Computed values

| crystal | space group | method | E above hull [meV atom⁻¹] | atomisation energy per atom [eV/atom] | DOS at EF [per eV per atom] | bare Sommerfeld coefficient [mJ/(mol K²)] | D_calc [g cm⁻³] | spin-orbit-corrected formation energy per atom [eV/atom] |
|---|---|---|---|---|---|---|---|---|
| hexagonal Ta2MoB6 | P6/mmm | r²SCAN | 107 | 7.07 | 0.32 | 6.66 | 10.7 | -0.547 |